{"compound": "Ca₂Fe₂O₅ (calcium iron oxide)", "space_group": "Cmc2₁", "method": "r2SCAN+U", "volume of the conventional unit cell (Z = 4) [Å³]": 418.3}
{"compound": "Ca₂Pd₃Si (calcium palladium silicide)", "space_group": "R3̄m", "method": "SevenNet-0 (machine-learned potential)", "unit cell volume (hexagonal axes) [Å³]": 334.6, "number of atoms in the cell": 18}